First-principles data

## InSmBa2Te5 (Cmc21)
DFT-HSE06 results
remark: 4f levels left out
computed electronic band gap: 1.35 eV

## PuCs2I5Cl (I4mm)
r²SCAN+rVV10 results
computed minimum direct energy gap: 0.62 eV

## Y2Ni3B6 (Cmmm)
SevenNet-l3i5 (machine-learned potential) results
wavenumber of the lowest-lying optical phonon at the Brillouin zone centre (negative if imaginary): 140.6 cm⁻¹

## InZnCe (P63/mmc)
DFT-r2SCAN results
d(log moment)/d(log volume): -0.11
hydrostatic bulk modulus: 52.9 GPa

## La3S5 (P63/mcm)
DFT-HSE06 results
computed electronic band gap: 0.00 eV

## Al3InAu4La2 (P-4m2)
DFT-r2SCAN results
DOS at EF with SOC: 0.53 per eV per atom

## InZnSiAs3 (Cm)
r²SCAN+rVV10 results
heat of formation: -0.27 eV atom⁻¹

## rutile titanium dioxide, nearest-neighbor F_{O}–V_{O} pair
DFT-HSE06 results
remark: sensitive to the host's soft mode
pairing energy (energy released on pairing) for Fermi level at the host's own trapped electron's level: -0.11 eV
pairing energy (energy released on pairing) for neutral pair from neutral constituents: -0.11 eV

## IrNi4Co (P-1)
DFT-r2SCAN results
ωp: 4.51 eV
rms electron group velocity at EF: 3.33 ×10⁵ m/s
electrical resistivity times electron MFP: 10.2 ×10⁻¹⁶ Ω m²
ωp,min: 3.68 eV
ωp,max: 5.03 eV
ρ × λ (best axis): 8.21 ×10⁻¹⁶ Ω m²

## SiBiP (Pc)
r²SCAN+rVV10 results
Si-site Vzz: -0.52 ×10²¹ V/m²
ηQ(Si): 0.63
Bi-site Vzz: -30.3 ×10²¹ V/m²
ηQ(Bi): 0.08
Bi quadrupolar coupling magnitude: 309 MHz
highest zero-field quadrupole resonance frequency of the Bi nuclei: 51.4 MHz

## VSr2N3(0 0 1) surface (C2/c), 18.3 Å thin film
DFT-r2SCAN results
computed electronic band gap: 1.84 eV

## CuLaBaTeS2 (Cmcm), electrons as charge carriers
r²SCAN + SOC results
Seebeck coefficient at 900 K and a carrier concentration of 1e+18 cm⁻³: -603 uV/K
Seebeck coefficient at 900 K and a carrier concentration of 1e+19 cm⁻³: -414 uV/K
Seebeck coefficient at 900 K and a carrier concentration of 1e+20 cm⁻³: -221 uV/K
Seebeck coefficient at 900 K and a carrier concentration of 1e+21 cm⁻³: -68 uV/K

## VHf2Se3Te3 (P3m1)
DFT-HSE06 results
remark: doubtful: it includes the strain energy of another functional's geometry
heat of formation: -1.07 eV atom⁻¹

## Te(10-10) with a Rh(110) overlayer
r²SCAN+rVV10 results
remark: this method failed a lab check: work of separation
work per unit area to separate the interface into two free surfaces: 2.90 J m⁻²

## Ag2NaBr4 (Imma)
r²SCAN+rVV10 results
DOS at EF: 0.58 per eV per atom

## W2Ru6AlGa3 (I4mm)
DFT-PBEsol results
bulk modulus K: 249 GPa